Computed values

At the r²SCAN level, Mo3Fe3C (space group Fd-3m) shows a net moment of 7.57 μB per formula unit.

At the r2SCAN+rVV10 level, ScIn3Se6 (space group Pmm2) shows a net magnetic moment per formula unit of 0.00 μB.